strontium hexafluorosilicate (space group R-3m, #166) by GGA-PBEsol -> thermal pressure coefficient at room temperature (PBEsol) 4.82 MPa/K